Calculated properties

formula  symmetry  system  functional  remark  result  experiment
ZrP₂S₆  P4₂/m  Se_S, 4j, frac. coords. 0.18 0.84 0  r²SCAN with HSE06 band edges  -  trap level E_t − E_v (2+/0) 0.15 eV; trap depth E_c − E_t (2+/0) 2.36 eV  -
Cs₂CuH₃  P6₃/mmc  -  r²SCAN+rVV10  -  m_e* in the ab plane 6.7 m_e; electron effective mass along [001] 0.42 m_e  -
Ti₅W₃In₂  P4/m  -  r2SCAN meta-GGA  -  theoretical density 9.91 g/cm3; decomposition energy ΔE_d (compound minus competing phases) 48 meV/atom; cohesive energy 5.35 eV per atom; electronic density of states at the Fermi level N(E_F) 0.64 per eV per atom  -
CoAl3O6  R3  temperature: 300, grain: 20  r2SCAN meta-GGA  -  κ_L,c(300 K) from DFT (r2SCAN) + phonon BTE 37.86 W/mK  -
BeMn₃Te₄  P3m1  -  AM05  not the ground state  magnetic moment 1.86 μB/atom  -
Ba2Si3O8  P21/c  interstitial H  HSE06 hybrid DFT  -  trap level E_t − E_v (1+/1-) 4.24 eV; trap depth E_c − E_t (1+/1-) 2.06 eV  -
Ti₃Sn  P4/mmm  -  N12  -  DOS within ~0.2 eV of E_F 1.516 states/eV per atom; Fermi velocity averaged over the Fermi surface 1.826 10⁵ m/s  -
Y2Ga3Al3  R-3m  neutral Y-on-Ga antisite, 32-atom cell  r²SCAN+SOC  -  DOS within ~0.4 eV of E_F 0.351 states/eV per atom  -
Mg3Ag5Sn  P63/mcm  -  r2SCAN meta-GGA  -  interband part of Im ε(ω) at a photon energy of 3 eV 6.8; interband part of Im ε(ω) at a photon energy of 5 eV 2.4  -
Hf₂B₃  Cmcm  -  r2SCAN meta-GGA  -  Wulff shape elongation 1.02; Wulff shape flatness 1.28; area fraction of the dominant facet family in the Wulff shape 38.6 %; Wulff-averaged surface energy 2.78 J/m2; formation energy of a 5-nanometer particle -0.704 eV per atom; sphericity of the equilibrium crystal shape 0.92  -
F-43m ZnSe(110) on F-43m VFeSb(110)  -  -  r²SCAN+rVV10  -  work of separation (WoS) 1.87 J/m2; closest atomic contact across the interface 2.38 Å; interface dipole -0.155 eV  -
HfNb₄  R-3m  at the lattice parameters of TiNb₄  HSE12  -  theoretical bandgap 0.00 eV  -
Ba₈AuSb₅  I-4  -  r²SCAN+rVV10  -  bulk modulus K 29 GPa  -
PdSi₃As₂  P1  -  r2SCAN meta-GGA  -  Pugh's ductility index (B/G) 1.59; speed of sound (longitudinal) 6.10 km/s; transverse sound velocity 3.56 km/s; mean sound velocity v_m 3.95 km/s; Debye temperature T_D 443 K; lower limit of lattice thermal conductivity 1.0 W/mK  -
Ti4Sn14IrNbO40  P-1  -  r²SCANh  -  volume per atom 11.6 Å^3/atom  -
NaLi₂Zr₃Rh₃Sn₃  Imm2  under 6 GPa pressure  r2SCAN meta-GGA  -  lowest Γ-point phonon frequency excluding acoustic modes (imaginary reported as negative) 104.8 1/cm  -
Mg(OH)2 on PtSeS  -  -  r²SCAN+rVV10 with HSE06 band edges  this method failed a lab check: barrier for holes  ΔE_v (bottom layer relative to the top layer) -0.911 eV  -
VAl₂₈  I-43m  -  r2SCAN meta-GGA  -  volume per atom 16.2 Å^3/atom  -
C₁₆H₁₂Ag₂N₈  P-1  -  r²SCAN+rVV10  -  Pugh's ductility index (B/G) 2.67; speed of sound (longitudinal) 3.41 km/s; transverse sound velocity 1.70 km/s; mean sound velocity v_m 1.91 km/s; Debye temperature T_D 255 K; lower limit of lattice thermal conductivity 0.76 W/mK  -
Sc₂₀Si₁₂C  P2/m  -  r2SCAN meta-GGA  -  free-carrier plasma frequency 1.59 eV; Fermi velocity v_F (rms) 1.82 ×10⁵ m/s; figure of merit ρ_0λ 37.8 ×10⁻¹⁶ Ω m²; lowest Drude plasma frequency 1.37 eV; maximum plasma energy ħω_p 1.80 eV; ρ × λ (best axis) 27.6 ×10⁻¹⁶ Ω m²  -
Ti₄AgIn  Cmmm  -  r2SCAN meta-GGA  -  interband part of Im ε(ω) at a photon energy of 0.5 eV 47; interband part of Im ε(ω) at a photon energy of 0.75 eV 46; interband part of Im ε(ω) at a photon energy of 1 eV 38; interband part of Im ε(ω) at a photon energy of 1.25 eV 37; interband part of Im ε(ω) at a photon energy of 1.5 eV 38; interband part of Im ε(ω) at a photon energy of 2 eV 24  -
Mg₂MnAu₉  P4/mmm  neutral V_Au (site 2 of 4), 24-atom simulation cell  HSE06 hybrid DFT  -  DOS within ~0.4 eV of E_F 0.242 states/eV per atom; spin polarization P close to the Fermi level -5.98 %; cell spin magnetic moment 9.674 Bohr magnetons; maximum local spin moment 4.644 Bohr magnetons  -
ordered In₀.₂₅Ga₀.₇₅P₀.₅As₀.₅  Cm  -  DFT-LDA  -  volume per atom 22.5 Å^3/atom  -
Sr₂Pr₂As₃Br  R-3m  temperature: 300  HSE06 hybrid DFT  -  lattice thermal conductivity (LTC) along the highest-LTC direction, HSE06-BTE, 300 K 3.08 W/mK; average isotopically pure lattice thermal conductivity at 300 K (BTE, HSE06) 2.45 W/mK; four-phonon scattering fraction for heat-carrying phonons at 300 K (BTE, HSE06) 20.5 %; Λ_50 at 300 K (phonon BTE, HSE06) 12.8 nm; a-axis lattice thermal conductivity at 300 K (BTE, HSE06) 3.08 W/mK; κ_ph,b (300 K, HSE06 BTE) 3.08 W/mK  -
Li₅YS₄  Immm  -  r2SCAN meta-GGA  -  energy above the hull (EAH) 44 meV/atom; cohesive energy 4.09 eV per atom; theoretical density 2.26 g/cm3  -
Cs₃Mo₂Br₉  P6₃/mmc  -  r²SCAN+U+rVV10  -  F_vib(50 K) 17 meV/atom; F_vib(100 K) 9 meV/atom; F_vib(200 K) -23 meV/atom; F_vib(298 K) -67 meV/atom; F_vib(600 K) -245 meV/atom; F_vib(1000 K) -540 meV/atom  -
SrCaCdP2  Cmc21  -  r²SCAN+rVV10 shifted to the HSE06 gap  -  theoretical absorption edge offset above E_g 0.22 eV; E_onset (direct absorption, α = 10/μm) 2.67 eV; coefficient of direct absorption for 589 nm light 1.8 per μm; maximum theoretical PV efficiency for a 0.5-micrometer-thick absorber (direct absorption only) 20.0 %  -
HoMgSn  I4/mmm  (110) surface, ending in Mg over HoSn and, on the other side, ending in HoSn over Mg  r2SCAN meta-GGA  -  average surface energy of the two slab faces 1.02 J/m2; mean tensile surface stress τ (in-plane average) 0.7 N/m  -
2H-BaMnO₃  P6₃/mmc  -  r²SCAN+U  -  G-modulus 26.3 GPa; E-modulus 72.1 GPa; Poisson's ratio (μ) 0.37; theoretical density 5.83 g/cm3; bulk modulus under hydrostatic loading 91.7 GPa; universal anisotropy index A^U 20  BaMnO3 (β, hexagonal, P63/mmc): density = 6.07 g/cm³ (pycnometry)
AuSbS2  R-3m  -  r²SCAN+rVV10  -  energy spacing of the two uppermost valence bands 1.51 eV  -
Sc₃S₄  P-1  O_S (5-fold site), 1 out of 16  r2SCAN meta-GGA  -  DOS within ~0.4 eV of E_F 0.303 states/eV per atom  -
La₃Pt₄Zn₄  Immm  -  r2SCAN meta-GGA  metallic, and in good metals electrons carry most of the heat  Pugh's ductility index (B/G) 4.08; speed of sound (longitudinal) 3.54 km/s; transverse sound velocity 1.52 km/s; mean sound velocity v_m 1.72 km/s; Debye temperature T_D 187 K; lower limit of lattice thermal conductivity 0.49 W/mK  -